{"compound": "CaCdZn2Te4", "space_group": "I-42m, #121", "method": "r2SCAN+rVV10", "unit cell volume [Å³]": 531.8, "number of formula units Z": 2, "volume per atom [Å³]": 33.24}
{"compound": "TiMoSi4", "space_group": "F222, #22", "method": "PET-OMAD-S (machine-learned potential)", "unit cell volume [Å³]": 323.8, "number of atoms in the cell": 24, "volume per atom [Å³]": 13.49}